Calculated properties

When O3 Sr1 Ti1 (space group R3m, rhombohedral) is calculated with rigid-ion Morse (force field) (remark: doubtful), the volume of the conventional unit cell (hexagonal axes) is 181.1 Å³, the number of formula units Z is 3 and the volume per atom is 12.07 Å³.
When Zr2Al3 (space group Cmcm) is calculated with PBEsol, the volume of the conventional unit cell is 366.2 Å³ and the number of atoms in the cell is 20.
When Al3 Nb2 Ni1 (space group R-3m, rhombohedral) is calculated with LDA, the volume of the conventional unit cell (hexagonal axes) is 259.0 Å³ and the number of formula units Z is 3.
We ran r2SCAN on IrCuAl2 (space group Cmme) and found that its volume of the conventional unit cell (16 atoms) is 212.6 Å³.
We ran vdW-DF-cx on Li2ZnSnS4 (space group I-4) and found that its volume of the conventional unit cell (16 atoms) is 344.6 Å³.
When S1 Si1 Zr1 (space group P4/nmm, tetragonal) is calculated with OFR2, the volume of the conventional unit cell is 101.2 Å³ and the number of atoms in the cell is 6.
When NbPtS4 (space group C2/m) is calculated with vdW-DF2, the volume of the conventional unit cell is 266.0 Å³ and the number of atoms in the cell is 12.
When Ga1 In2 N4 Sc1 (space group Pm, monoclinic) is calculated with rSCAN, the volume of the conventional unit cell is 113.6 Å³ and the number of formula units Z is 1.
When C1 Si5 (space group I-4m2, tetragonal) is calculated with HSE06, the volume of the conventional unit cell (Z = 2) is 196.8 Å³ and the volume per atom is 16.40 Å³.
We ran rev-vdW-DF2 on Ag1 In1 Te2 (space group P-4m2, tetragonal) and found that its volume of the conventional unit cell (4 atoms) is 139.8 Å³ and its volume per atom is 34.94 Å³.
We ran PET-OMat-S (machine-learned potential) on C1 Nb2 (space group P-3m1, trigonal) and found that its volume of the conventional unit cell is 42.91 Å³ and its number of formula units Z is 1.
We ran r2SCAN on O3 Zn1 Zr1 (space group R-3c, rhombohedral) and found that its volume of the conventional unit cell (hexagonal axes) is 360.6 Å³ and its number of atoms in the cell is 30.
When Cs4 F5 Rb1 (space group C2/m, monoclinic) is calculated with HSE06, the volume of the conventional unit cell is 538.2 Å³ and the number of formula units Z is 2.
We ran MS-PBEl on Cs2 P2 Sn1 (space group Ibam, orthorhombic) and found that its volume of the conventional unit cell (20 atoms) is 794.6 Å³.
We ran r2SCAN on Mg2 Se5 Zn3 (space group I-4m2, tetragonal) and found that its volume of the conventional unit cell is 482.4 Å³, its number of formula units Z is 2 and its volume per atom is 24.12 Å³.
We ran PBE on LaNiSi (space group I41md) and found that its volume of the conventional unit cell is 248.4 Å³ and its number of formula units Z is 4.